ordered Mg$_{0.5}$Cd$_{0.5}$S (Cm, no. 8)
functional: r2SCAN meta-GGA
remark: signs depend on the cell's orientation
second-order non-linear optical coefficient d11: -7.27 pm/V
second-order non-linear optical coefficient d32: 5.84 pm/V
second-order non-linear optical coefficient d13: 3.89 pm/V
second-order non-linear optical coefficient d33: -3.26 pm/V
second-order non-linear optical coefficient d12: 3.18 pm/V
second-order non-linear optical coefficient d31: -2.76 pm/V

scheelite F$_4$LiLu
functional: r2SCAN meta-GGA
Froehlich coupling parameter of the electron polaron: 3.71
binding energy of the electron polaron: 216 meV
electron polaron effective mass: 1.3 m_e
mean longitudinal optical phonon energy: 55 meV

AsBiCa$_3$ (Pmmn, no. 59)
functional: HSE06 + SOC
intrinsic Seebeck coefficient at 600 K with DOS scattering: -234 μV/K
intrinsic Seebeck coefficient at 900 K with DOS scattering: -120 μV/K

Br$_7$Fe$_2$H$_2$ (P1, no. 1)
functional: r2SCAN+U+rVV10
effective mass of holes at 16° to the ab-plane normal: 9.7 m_e
hole effective mass m$_h$* at 10° from [100]: 29 m_e

PS$_2$ScSe$_2$ (P$\bar{1}$, no. 2)
functional: r2SCAN+rVV10
conduction-band effective mass: 0.98 m_e

AgInTe$_4$Zn$_2$(101) (I$\bar{4}$2m, no. 121)
functional: r2SCAN+rVV10
γ$_{surf}$: 0.48 J m-2

MnO$_6$TeY (C2/c, no. 15)
functional: r2SCAN+U shifted to the HSE06 gap
direct absorption edge (α = 1 μm⁻¹): 3.22 eV
calculated absorption edge offset above E$_g$: 0.03 eV
direct absorption edge (α = 10 μm⁻¹): 4.66 eV
α at 589 nm (direct transitions only): 0.00 per μm
ideal solar conversion efficiency of a 0.5 micron thick PV cell without phonon-assisted absorption: 1.0 %

Hg$_3$Se$_2$Tl (C2/m, no. 12)
functional: HSE06 hybrid DFT
calculated min. direct gap: 0.89 eV
calculated band gap with SOC: 0.16 eV

Ba3PtO4 (I4/mmm)
functional: DFT-LDA
lowest ω$_{opt}$(Γ) (< 0 if imaginary): 22.74 cm-1

h-BN (P6$_3$/mmc, no. 194), Al$_\text{B}$–B$_\text{N}$ center
functional: r2SCAN meta-GGA
remark: B_N(+1) may not be converged
binding energy (Al$_\text{B}$[0] + B$_\text{N}$[+] ⇌ (Al$_\text{B}$–B$_\text{N}$)[+], isolated defects minus complex): 1.77 eV

GeInO$_3$ (P$\bar{3}$1m, no. 162)
functional: HSE06 hybrid DFT
calculated min. direct gap: 3.01 eV
calculated band gap with SOC: 2.72 eV

PbYZr$_2$ (Cmcm, no. 63)
functional: r2SCAN meta-GGA
calculated E$_g$: 0.00 eV

Ag$_2$Cu$_2$Te$_4$Ti (I$\bar{4}$2m, no. 121), +0.75% equibiaxial strain in (001)
functional: r2SCAN meta-GGA
lowest ω$_{opt}$(Γ) (< 0 if imaginary): 45.57 cm-1

Li4NiGa2 (R-3m)
functional: r2SCAN meta-GGA
V/N: 13.8 Å³ per atom

ScY$_2$ (P$\bar{6}$2m, no. 189)
functional: r2SCAN meta-GGA
magnetization M: 0.00 Bohr magnetons per atom

Pd$_2$Y$_3$ (R$\bar{3}$, no. 148), neutral Pd$_\text{i}$, yttrium-rich, 30 atoms/cell
functional: r2SCAN meta-GGA
E$_f$: 0.68 eV